First-principles data

Formula & Symmetry & Functional & Result \\
\hline
perovskite CdVO$_{3}$ & - & PBEsol+DMFT at 600 K, paramagnetic & mass enhancement m*/m from DFT+DMFT 2.13; Sommerfeld coefficient γ per formula unit from DMFT 16.3 mJ/(mol K²); largest DMFT instantaneous local moment m$_{inst}$ along the spin quantisation axis 1.58 Bohr magnetons; largest persistent on-site moment along one axis in the paramagnetic DMFT solution 0.62 Bohr magnetons; calculated energy gap of the paramagnetic state from dynamical mean-field theory 0.0 eV \\
Hf$_{4}$TiN$_{4}$ & I4/m & r²SCAN+DMFT at 600 K, paramagnetic & mass enhancement m*/m from DFT+DMFT 1.09; Sommerfeld coefficient γ per formula unit from DMFT 12.0 mJ/(mol K²); instantaneous local moment from dynamical mean-field theory 1.477 Bohr magnetons; long-lived local magnetic moment (DMFT) 0.15 Bohr magnetons; band gap of the paramagnetic state from DMFT 0.0 eV \\
ScVN$_{2}$ & R$\bar{3}$m & PBEsol+DMFT at 600 K, paramagnetic & mass enhancement m*/m from DFT+DMFT 1.72; Sommerfeld coefficient γ per formula unit from DMFT 8.2 mJ/(mol K²); largest DMFT instantaneous local moment m$_{inst}$ along the spin quantisation axis 1.82 Bohr magnetons; largest persistent on-site moment along one axis in the paramagnetic DMFT solution 0.61 Bohr magnetons; band gap of the paramagnetic state from DMFT 0.0 eV \\